Calculated properties

## IrLaBaO6 (P312)
DFT (r2SCAN) results
E_above_hull: 157 meV atom⁻¹
cohesive energy: 5.36 eV per atom
electronic density of states at the Fermi level N(EF): 0.59 per eV per atom
bare Sommerfeld coefficient: 12.51 mJ/(mol K²)
density: 5.98 g/cm3
spin-orbit-corrected formation energy per atom: -2.021 eV per atom

## Rb3GaO3 (C2/m)
DFT (r2SCAN) results
phonon entropy at 50 K: 36.4 J/(mol K)
phonon entropy at 100 K: 92.4 J/(mol K)
phonon entropy at 200 K: 175.7 J/(mol K)
phonon entropy at 298 K: 233.8 J/(mol K)
phonon entropy at 600 K: 347.2 J/(mol K)
phonon entropy at 1000 K: 434.0 J/(mol K)

## Cd2MgS3 (I-4m2)
PET-OMAD-S (machine-learned potential) results
wavenumber of the lowest-lying optical phonon at the Brillouin zone centre (negative if imaginary): 50.85 cm-1
mean coefficient of linear thermal expansion at T = 300 K: 4.418 ppm/K
mode-averaged Grüneisen parameter at T = 300 K: 0.490
CP(T = 300 K): 136.98 J/(mol K)
entropy (298.15 K): 198.60 J/(mol K)

## Fe2MgAsO4 (C2/c)
r2SCAN+U results
E_above_hull: 409 meV atom⁻¹
electronic density of states at the Fermi level N(EF): 0.017 per eV per atom
bare Sommerfeld coefficient: 0.32 mJ/(mol K²)
density: 5.08 g/cm3